Simulation summary

With r2SCAN's bands fitted to HSE06's (with spin-orbit coupling), we obtain for hexagonal GeSb2Te4 (temperature: 600, bands: hse06, doping: 19) a HSE06+SOC band gap of the bands used (negative for band overlap) of 0.21 eV.

With r2SCAN's bands fitted to HSE06's (with spin-orbit coupling), we obtain for Na6WP4 (P63mc) (temperature: 600, bands: hse06, doping: 19) a HSE06+SOC band gap of the bands used (negative for band overlap) of 1.80 eV.

Calculations on tetragonal Cu3ScLa2Sb4 (I-42d) (temperature: 300, bands: hse06, doping: 20) with r2SCAN's bands fitted to HSE06's (with spin-orbit coupling) yield a HSE06+SOC band gap of the bands used (negative for band overlap) of 0.17 eV.